Calculated properties

Task: estimate the PBE result for MnFe₂Ge in Fm-3m (remark: not the ground state).
Answer: total spin moment per formula unit 3.01 μB

Q: What does r2SCAN give for K₄Mn₃ZnF₁₂ in Im-3m (remark: another spin order may be lower)?
A: The total spin moment per formula unit is 5.0 μB.

Q: What does r2SCAN give for ZnAlSbTe in Cm?
A: The total spin moment per formula unit is 0.00 μB.

Q: What does r2SCAN give for Cs₄K₂Au in I4/mmm?
A: The total spin moment per formula unit is 0.00 μB.

Q: What does r2SCAN give for ZrFeAs in P-62m?
A: The total spin moment per formula unit is 0.00 μB.

Q: What does r2SCAN+rVV10 give for BiTaSe4 in P-1?
A: The total spin moment per formula unit is 0.00 μB.

Task: estimate the r2SCAN+rVV10 result for trigonal manganese bismuth selenide (remark: the magnetic order is undecided).
Answer: total spin moment per formula unit 5.00 μB

Task: estimate the HSE06 result for CoPt₆Sn in P4/mmm (remark: another spin order may be lower).
Answer: total spin moment per formula unit 4.26 μB

Q: What does r2SCAN+rVV10 give for MnFe2Pt2Pd5 in P4mm (remark: another spin order may be lower)?
A: The total spin moment per formula unit is 12.43 μB.

Q: What does vdW-DF-C09 give for Fe₅Co₄Pd in P4/mmm (remark: another spin order may be lower)?
A: The total spin moment per formula unit is 21.2 μB.

Q: What does PBEsol+SOC give for Mn₃Sn₂ in R-3m (remark: not the ground state)?
A: The total spin moment per formula unit is 3.99 μB.

Task: estimate the r2SCAN result for CaCuZnMnSe₄ in R3m (remark: the magnetic order is undecided).
Answer: total spin moment per formula unit 0.00 μB